Computed values

compound, functional, remark, result
tr6-CaSi2, r²SCAN+SOC, "The undoped crystal's own electrons and holes change the coefficient by 10 μV/K or more up to 10²¹ per cm³ at 300 K, up to 10²¹ at 600 K and up to 10²¹ at 900 K, and the second set's often at heavier doping and lower temperature too. Those values, of which some even have their sign reversed, hang on the overlap, and on giving electrons and holes the same relaxation time. r2SCAN can close a real gap. HSE06 gives these bands no gap", Seebeck coefficient Sa of the undoped material at room temperature -17 μV K⁻¹; Seebeck coefficient Sa of the undoped material at 600 K -32 μV K⁻¹; Seebeck coefficient Sa of the undoped material at 900 K -44 μV K⁻¹; thermoelectric power of the undoped crystal parallel to the c axis at 900 K 25 μV K⁻¹
monoclinic Ba2MgSi2O7, r2SCAN, -, specific isochoric heat capacity cv at T = 298 K 0.454 J g⁻¹ K⁻¹